compound; symmetry; system; method; ΔEf [eV]
orthorhombic ordered Zr₀.₂₅Ti₀.₇₅Si₂; Amm2; neutral Zr-on-Ti antisite defect (site 1 of 2), 36-atom cell, from the pure elements; r2SCAN meta-GGA; -0.04